Calculated properties

Formula	Symmetry	Theory	Shear modulus [GPa]	Young's modulus [GPa]	Poisson ratio	Density [g/cm³]	Hydrostatic bulk modulus [GPa]	Universal anisotropy index
Bi1 Ge1 Sc4 Te2	P2/m	r2SCAN+rVV10	43.8	109	0.24	6.05	70.5	0.57
In5 Sc1 Zr4	P4/mmm	r2SCAN	52.0	132	0.27	7.42	93.8	0.71
Ag2 Sc1 Y3	P4/mmm	r2SCAN	31.4	80.2	0.28	5.64	60.3	0.14
thallium indium sulfide-III	-	r2SCAN	25.2	65.2	0.30	6.59	53.4	0.05